First-principles data

Calculations on SrNiIn (Pnma) with r2SCAN yield a volume of the unit cell of 278.4 Å³, a number of formula units Z of 4 and a volume per atom of 23.20 Å³. Calculations on Ba₂HfPbO₆ (P4/mmm) with vdW-DF-cx yield a unit cell volume of 152.3 Å³, a number of atoms in the cell of 10 and a volume per atom of 15.23 Å³. Calculations on Zr₃Pd (Pm3̄n) with PBEsol yield a cell volume V (Z = 2) of 158.2 Å³ and a volume per atom of 19.78 Å³. With PBEsol, we obtain for Hf3NiRh2 (P4/mmm) a unit cell volume of 98.47 Å³ and a number of formula units Z of 1.